First-principles data

1. Fe4NiPt4 (I4/mmm, tetragonal): r²SCAN states at the Fermi level per eV per atom of its element (Fe 3d) 0.97, states at the Fermi level per eV per atom of its element (Ni 3d) 0.54, states at the Fermi level per eV per atom of its element (Pt 5d) 0.41
2. Ta3Cr8Al (P3m1): r²SCAN states at the Fermi level per eV per atom of its element (Ta 5d) 0.27, states at the Fermi level per eV per atom of its element (Cr 3d) 0.59, states at the Fermi level per eV per atom of its element (Al 3p) 0.061
3. CaPdAgIn (F-43m, cubic): r²SCAN states at the Fermi level per eV per atom of its element (Ca 3d) 0.34, states at the Fermi level per eV per atom of its element (Pd 4d) 0.21, states at the Fermi level per eV per atom of its element (Ag 4d) 0.047, states at the Fermi level per eV per atom of its element (In 5s) 0.066, states at the Fermi level per eV per atom of its element (In 5p) 0.70
4. Nb3Te5 (P1): r²SCAN+rVV10 states at the Fermi level per eV per atom of its element (Nb 4d) 0.42, states at the Fermi level per eV per atom of its element (Te 5s) 0.005, states at the Fermi level per eV per atom of its element (Te 5p) 0.067